First-principles data

Calculations on BiFe₂SbO₈ in Immm, No. 71 with DFT (PBEsol) (remark: doubtful: the gap is so narrow that the bands may be crossed or inverted) yield a calculated smallest direct gap of 0.121 eV.

Calculations on AgBC₄N₄ in P-43m, No. 215 (-1.6% uniaxial strain along [001]) with DFT (PBEsol) yield a calculated smallest direct gap of 4.207 eV.

With DD-RSH-CAM+SOC, we obtain for Sn₃S₂BrCl in Cm, No. 8 (on the lattice of Pb3S2BrCl) a calculated smallest direct gap of 1.340 eV.

With DFT (PBEsol), we obtain for wurtzite AlAs in P63mc a calculated smallest direct gap of 1.706 eV. Measurements on AlAs (F-43m) find a smallest direct gap of 3.13 eV.